First-principles data

* AgCu₃Ba₂O₄ in C2/m, No. 12: MACE-MPA-0 (machine-learned potential) mean atomic volume 17.6 Å³/atom